Computed values

| Compound | Symmetry | Case | Theory | Lowest optical-branch frequency at the BZ center (negative for an imaginary mode) [cm^-1] |
|---|---|---|---|---|
| Rb2InBiI6 | R-3 | cell parameters taken from Cs2InBiI6 | DFT (PBEsol) | 23.19 |